Computed values

compound; space group; theory; result
Rb₂KInH₆ (rubidium potassium indium hydride); Fm-3m, No. 225; r²SCAN; "EFG Vzz (Rb) 0.00 ×10²¹ V/m²; EFG Vzz (K) 0.00 ×10²¹ V/m²; EFG Vzz (In) 0.00 ×10²¹ V/m²; EFG Vzz (H) 0.48 ×10²¹ V/m²; EFG asymmetry parameter η at the H site 0.00; magnitude of e²qQ/h at the H site 0.033 MHz"
MgPa₂O₆ (magnesium protactinium oxide); Pnnm, No. 58; r²SCAN; "EFG Vzz (Mg) -1.08 ×10²¹ V/m²; EFG asymmetry parameter η at the Mg site 0.59; magnitude of e²qQ/h at the Mg site 5.20 MHz; highest Mg NQR frequency 1.47 MHz; EFG Vzz (Pa) -23.4 ×10²¹ V/m²; EFG asymmetry parameter η at the Pa site 0.11"
YSc₂Mg₅ intermetallic; I4/mmm, No. 139; r²SCAN; "EFG Vzz (Y) -3.57 ×10²¹ V/m²; EFG asymmetry parameter η at the Y site 0.00; EFG Vzz (Sc) 1.12 ×10²¹ V/m²; EFG asymmetry parameter η at the Sc site 0.00; magnitude of e²qQ/h at the Sc site 5.98 MHz; highest Sc NQR frequency 1.28 MHz"
Ba2 F2 Sb3 Sr4; I4/mmm, No. 139; r2SCAN+rVV10; "EFG Vzz (Sr) 4.21 ×10²¹ V/m²; EFG asymmetry parameter η at the Sr site 0.24; magnitude of e²qQ/h at the Sr site 31.1 MHz; highest Sr NQR frequency 5.15 MHz; EFG Vzz (F) -2.03 ×10²¹ V/m²; EFG asymmetry parameter η at the F site 0.00"
RbH2PO4; I-42d; r²SCAN; "EFG Vzz (Rb) -3.01 ×10²¹ V/m²; EFG asymmetry parameter η at the Rb site 0.00; magnitude of e²qQ/h at the Rb site 9.72 MHz; highest Rb NQR frequency 4.86 MHz; EFG Vzz (H) 0.48 ×10²¹ V/m²; EFG asymmetry parameter η at the H site 0.13"
AcZn₃N₃ (actinium zinc nitride); P6₃/m, No. 176; r²SCAN; "EFG Vzz (N) 1.48 ×10²¹ V/m²; EFG asymmetry parameter η at the N site 0.80; magnitude of e²qQ/h at the N site 0.732 MHz; highest N NQR frequency 0.695 MHz"
PdPtGa2; P21; r²SCAN; "EFG Vzz (Pd) 1.27 ×10²¹ V/m²; EFG asymmetry parameter η at the Pd site 0.37; magnitude of e²qQ/h at the Pd site 20.2 MHz; highest Pd NQR frequency 5.91 MHz"
CaRhO₃ (calcium rhodium oxide); P6₃22, No. 182; r²SCAN; "EFG Vzz (Ca) -0.62 ×10²¹ V/m²; EFG asymmetry parameter η at the Ca site 0.02; magnitude of e²qQ/h at the Ca site 0.608 MHz; highest Ca NQR frequency 0.130 MHz; EFG Vzz (Rh) 4.45 ×10²¹ V/m²; EFG asymmetry parameter η at the Rh site 0.02"